TiPb intermetallic in #63 | DFT (LDA) | volume of the conventional unit cell 166.3 Å³ | number of formula units Z 4
hafnium telluride Hf4Te9 in #166 | r2SCAN+rVV10 | volume of the conventional unit cell (hexagonal axes, 78 atoms) 2413 Å³ | volume per atom 30.93 Å³
alpha-LiGaO2 in R-3m | r2SCAN+D3(BJ)-ATM | conventional cell volume (hexagonal axes) 104.5 Å³ | number of formula units Z 3 | volume per atom 8.708 Å³
holmium hydroxide in #176 | DFT (r2SCAN) | volume of the unit cell 118.0 Å³ | number of atoms in the cell 14
PuGa2 intermetallic in #191 | SevenNet-l3i5 (machine-learned potential) | volume of the conventional unit cell (3 atoms) 61.99 Å³ | volume per atom 20.66 Å³
cesium gold selenide Cs2Au3Se4 in #69 | DFT (PBEsol) | unit-cell volume (Z = 4) 1089 Å³ | volume per atom 30.26 Å³
barium palladium arsenide BaPdAs in #194 | DFT (r2SCAN) | unit-cell volume 157.2 Å³ | number of formula units Z 2
full-Heusler HfNi2Sn | AM05 | unit cell volume 237.3 Å³ | number of formula units Z 4 | volume per atom 14.83 Å³
B2 TiCo in Pm-3m | vdW-DF-cx | volume of the unit cell (Z = 1) 25.54 Å³ | volume per atom 12.77 Å³
lithium hafnium nitride LiHf2N in #194 | DFT (r2SCAN) | volume of the unit cell 137.7 Å³ | number of atoms in the cell 8 | volume per atom 17.21 Å³
Sn(OH)2 in Fdd2 | r2SCAN+rVV10 | unit cell volume 474.4 Å³ | number of formula units Z 8
Hf3N8Si3 in #159 | DFT (PBEsol) | volume of the unit cell (28 atoms) 371.2 Å³
Al7PAs4Sb2 in R3m | GFN1-xTB (tight binding) | unit cell volume (hexagonal axes) 949.9 Å³ | number of formula units Z 3
GeSe6Si2 in #1 | DFT (r2SCAN) | unit cell volume 269.2 Å³ | number of formula units Z 1
LaMgPd2Zn intermetallic in #119 | PET-MAD-S 1.6 (machine-learned potential) | conventional cell volume (10 atoms) 201.1 Å³ | volume per atom 20.11 Å³
BaO6SnTiZr in #99 | DFT (r2SCAN) | cell volume V (10 atoms) 140.2 Å³
Hf2Zr5B4N4 in P63/mmc | DFT (r2SCAN) | cell volume 360.6 Å³ | number of atoms in the cell 30
K5Na3S4 in P-43m | PET-OMAD-S (machine-learned potential) | unit cell volume 352.9 Å³ | number of atoms in the cell 12
HfZrO4 in R-3m | DFT (PBEsol) | conventional cell volume (hexagonal axes) 384.9 Å³ | number of atoms in the cell 36 | volume per atom 10.69 Å³
AgSTeTl in #1 | PET-OMat-S (machine-learned potential) | cell volume (16 atoms) 497.0 Å³
gold bismuth oxide AuBi3O6 in #10 | DFT (r2SCAN) | volume of the unit cell (Z = 1) 154.9 Å³
NSn2Te in #25 | DFT (PBE) | unit-cell volume 95.36 Å³ | number of formula units Z 1 | volume per atom 23.84 Å³
FeCo3Ni3 intermetallic in #107 | DFT (r2SCAN) | unit cell volume (Z = 2) 150.8 Å³
V2Rh3 intermetallic in #71 | DFT (r2SCAN) | volume of the conventional unit cell (Z = 2) 135.4 Å³